{"formula": "LaBiO3", "sg": "Pnma, No. 62", "case": "electron transport", "xc": "HSE06 + SOC", "S (900 K, doping 1e+18 cm⁻³) [μV K⁻¹]": -790, "S (900 K, doping 1e+19 cm⁻³) [μV K⁻¹]": -592, "S (900 K, doping 1e+20 cm⁻³) [μV K⁻¹]": -393, "S (900 K, doping 1e+21 cm⁻³) [μV K⁻¹]": -192}
{"formula": "Zn4OS3", "sg": "P-43m", "case": "holes", "xc": "r²SCAN + SOC", "S (900 K, doping 1e+18 cm⁻³) [μV K⁻¹]": 788, "S (900 K, doping 1e+19 cm⁻³) [μV K⁻¹]": 590, "S (900 K, doping 1e+20 cm⁻³) [μV K⁻¹]": 393, "S (900 K, doping 1e+21 cm⁻³) [μV K⁻¹]": 208}
{"formula": "lithium dihydrogen arsenate", "sg": "Pna21, No. 33", "case": "electron transport", "xc": "r²SCAN + SOC", "S (900 K, doping 1e+18 cm⁻³) [μV K⁻¹]": -569, "S (900 K, doping 1e+19 cm⁻³) [μV K⁻¹]": -372, "S (900 K, doping 1e+20 cm⁻³) [μV K⁻¹]": -185}
{"formula": "ScZn3P3", "sg": "P63/mmc, No. 194", "case": "p-type transport", "xc": "r²SCAN + SOC", "remark": "The undoped crystal's own electrons and holes change the coefficient by 10 μV/K or more up to 10¹⁹ per cm³ at 600 K and up to 10²⁰ at 900 K, and the second set's often at heavier doping and lower temperature too. Those values hang on the gap, and on giving electrons and holes the same relaxation time. r2SCAN usually makes a gap too narrow", "S (900 K, doping 1e+20 cm⁻³) [μV K⁻¹]": 174, "S (900 K, doping 1e+21 cm⁻³) [μV K⁻¹]": 89}
{"formula": "HZO", "sg": "I41md, No. 109", "case": "electron transport", "xc": "HSE06 + SOC", "S (900 K, doping 1e+18 cm⁻³) [μV K⁻¹]": -828, "S (900 K, doping 1e+19 cm⁻³) [μV K⁻¹]": -630, "S (900 K, doping 1e+20 cm⁻³) [μV K⁻¹]": -432, "S (900 K, doping 1e+21 cm⁻³) [μV K⁻¹]": -237}
{"formula": "LiY3Si2O8F2", "sg": "C2/c", "case": "holes", "xc": "HSE06 + SOC", "remark": "The holes are so heavy that they may hop rather than move in bands, which the calculation assumes", "S (900 K, doping 1e+18 cm⁻³) [μV K⁻¹]": 815, "S (900 K, doping 1e+19 cm⁻³) [μV K⁻¹]": 617, "S (900 K, doping 1e+20 cm⁻³) [μV K⁻¹]": 419, "S (900 K, doping 1e+21 cm⁻³) [μV K⁻¹]": 222}
{"formula": "bismuth sulfide", "sg": "C2/m, No. 12", "case": "electron transport", "xc": "HSE06 + SOC", "S (900 K, doping 1e+18 cm⁻³) [μV K⁻¹]": -288, "S (900 K, doping 1e+19 cm⁻³) [μV K⁻¹]": -298, "S (900 K, doping 1e+20 cm⁻³) [μV K⁻¹]": -139}
{"formula": "HgZnSe2", "sg": "Cm, No. 8", "case": "p-type transport", "xc": "r²SCAN + SOC", "remark": "The undoped crystal's own electrons and holes change the coefficient by 10 μV/K or more up to 10¹⁸ per cm³ at 600 K and up to 10¹⁹ at 900 K, and the second set's often at heavier doping and lower temperature too. Those values, of which some even have their sign reversed, hang on the gap, and on giving electrons and holes the same relaxation time. r2SCAN usually makes a gap too narrow. HSE06 gives these bands a gap of 0.84 eV", "S (900 K, doping 1e+18 cm⁻³) [μV K⁻¹]": -125, "S (900 K, doping 1e+19 cm⁻³) [μV K⁻¹]": 272, "S (900 K, doping 1e+20 cm⁻³) [μV K⁻¹]": 266, "S (900 K, doping 1e+21 cm⁻³) [μV K⁻¹]": 121}
{"formula": "Sm2SCl4", "sg": "C2/c, No. 15", "case": "electron transport", "xc": "r²SCAN + SOC", "S (900 K, doping 1e+18 cm⁻³) [μV K⁻¹]": -783, "S (900 K, doping 1e+19 cm⁻³) [μV K⁻¹]": -584, "S (900 K, doping 1e+20 cm⁻³) [μV K⁻¹]": -386, "S (900 K, doping 1e+21 cm⁻³) [μV K⁻¹]": -187}
{"formula": "tantalum phosphide", "sg": "I41md, No. 109", "case": "p-type transport", "xc": "r²SCAN + SOC", "remark": "The undoped crystal's own electrons and holes change the coefficient by 10 μV/K or more up to 10²⁰ per cm³ at 300 K, up to 10²⁰ at 600 K and up to 10²¹ at 900 K, and the second set's often at heavier doping and lower temperature too. Those values, of which some even have their sign reversed, hang on the overlap, and on giving electrons and holes the same relaxation time. r2SCAN can close a real gap. HSE06 gives these bands no gap", "S (900 K, doping 1e+18 cm⁻³) [μV K⁻¹]": -22, "S (900 K, doping 1e+19 cm⁻³) [μV K⁻¹]": -19, "S (900 K, doping 1e+20 cm⁻³) [μV K⁻¹]": 4, "S (900 K, doping 1e+21 cm⁻³) [μV K⁻¹]": 72}
{"formula": "Ir4Si5", "sg": "P21/m, No. 11", "case": "p-type transport", "xc": "HSE06 + SOC", "S (900 K, doping 1e+18 cm⁻³) [μV K⁻¹]": -3, "S (900 K, doping 1e+19 cm⁻³) [μV K⁻¹]": -3, "S (900 K, doping 1e+20 cm⁻³) [μV K⁻¹]": -3, "S (900 K, doping 1e+21 cm⁻³) [μV K⁻¹]": -5}
{"formula": "SrSb2", "sg": "P21/m, No. 11", "case": "p-type transport", "xc": "HSE06 + SOC", "S (900 K, doping 1e+18 cm⁻³) [μV K⁻¹]": -39, "S (900 K, doping 1e+19 cm⁻³) [μV K⁻¹]": -19, "S (900 K, doping 1e+20 cm⁻³) [μV K⁻¹]": 102, "S (900 K, doping 1e+21 cm⁻³) [μV K⁻¹]": 61}
{"formula": "monoclinic silver antimony sulfide", "sg": "C2/c, No. 15", "case": "p-type transport", "xc": "r²SCAN + SOC", "S (900 K, doping 1e+18 cm⁻³) [μV K⁻¹]": 779, "S (900 K, doping 1e+19 cm⁻³) [μV K⁻¹]": 583, "S (900 K, doping 1e+20 cm⁻³) [μV K⁻¹]": 385, "S (900 K, doping 1e+21 cm⁻³) [μV K⁻¹]": 190}
{"formula": "LaAs2P3", "sg": "P21/m, No. 11", "case": "electron transport", "xc": "r²SCAN + SOC", "remark": "The undoped crystal's own electrons and holes change the coefficient by 10 μV/K or more up to 10²⁰ per cm³ at 300 K, up to 10²⁰ at 600 K and up to 10²⁰ at 900 K, and the second set's often at heavier doping and lower temperature too. Those values, of which some even have their sign reversed, hang on the overlap, and on giving electrons and holes the same relaxation time. r2SCAN can close a real gap. HSE06 gives these bands a gap of 0.09 eV", "S (900 K, doping 1e+20 cm⁻³) [μV K⁻¹]": -44, "S (900 K, doping 1e+21 cm⁻³) [μV K⁻¹]": -86}
{"formula": "Ti3Sn7O20", "sg": "Cmmm", "case": "electrons", "xc": "r²SCAN + SOC", "S (900 K, doping 1e+18 cm⁻³) [μV K⁻¹]": -720, "S (900 K, doping 1e+19 cm⁻³) [μV K⁻¹]": -522, "S (900 K, doping 1e+20 cm⁻³) [μV K⁻¹]": -325, "S (900 K, doping 1e+21 cm⁻³) [μV K⁻¹]": -139}
{"formula": "thallium hexafluoroarsenate", "sg": "R-3, No. 148", "case": "p-type transport", "xc": "HSE06 + SOC", "S (900 K, doping 1e+18 cm⁻³) [μV K⁻¹]": 850, "S (900 K, doping 1e+19 cm⁻³) [μV K⁻¹]": 652, "S (900 K, doping 1e+20 cm⁻³) [μV K⁻¹]": 453, "S (900 K, doping 1e+21 cm⁻³) [μV K⁻¹]": 253}
{"formula": "chalcopyrite silver gallium selenide", "sg": "I-42d, No. 122", "case": "p-type transport", "xc": "HSE06 + SOC", "S (900 K, doping 1e+18 cm⁻³) [μV K⁻¹]": 677, "S (900 K, doping 1e+19 cm⁻³) [μV K⁻¹]": 480, "S (900 K, doping 1e+20 cm⁻³) [μV K⁻¹]": 292, "S (900 K, doping 1e+21 cm⁻³) [μV K⁻¹]": 140}
{"formula": "AgPdO2", "sg": "P2/m, No. 10", "case": "p-type transport", "xc": "r²SCAN + SOC", "remark": "The undoped crystal's own electrons and holes change the coefficient by 10 μV/K or more up to 10¹⁸ per cm³ at 300 K, up to 10²⁰ at 600 K and up to 10²¹ at 900 K, and the second set's often at heavier doping and lower temperature too. Those values, of which some even have their sign reversed, hang on the gap, and on giving electrons and holes the same relaxation time. r2SCAN usually makes a gap too narrow. HSE06 gives these bands a gap of 1.23 eV", "S (900 K, doping 1e+18 cm⁻³) [μV K⁻¹]": -114, "S (900 K, doping 1e+19 cm⁻³) [μV K⁻¹]": -102, "S (900 K, doping 1e+20 cm⁻³) [μV K⁻¹]": 25, "S (900 K, doping 1e+21 cm⁻³) [μV K⁻¹]": 162}
{"formula": "LiB2N2H11", "sg": "P21/c, No. 14", "case": "p-type transport", "xc": "r²SCAN + SOC", "S (900 K, doping 1e+18 cm⁻³) [μV K⁻¹]": 833, "S (900 K, doping 1e+19 cm⁻³) [μV K⁻¹]": 634, "S (900 K, doping 1e+20 cm⁻³) [μV K⁻¹]": 436, "S (900 K, doping 1e+21 cm⁻³) [μV K⁻¹]": 235}
{"formula": "BaAg2SiTe2Se2", "sg": "C2, No. 5", "case": "electron transport", "xc": "HSE06 + SOC", "S (900 K, doping 1e+18 cm⁻³) [μV K⁻¹]": -518, "S (900 K, doping 1e+19 cm⁻³) [μV K⁻¹]": -336, "S (900 K, doping 1e+20 cm⁻³) [μV K⁻¹]": -161, "S (900 K, doping 1e+21 cm⁻³) [μV K⁻¹]": -82}